First-principles data

hexagonal Ti2PtLiIn2 in P-6m2, no. 187
functional: MACE-MPA-0 (machine-learned potential)
volume of the conventional unit cell (Z = 1): 104.8 Å³
volume per atom: 17.46 Å³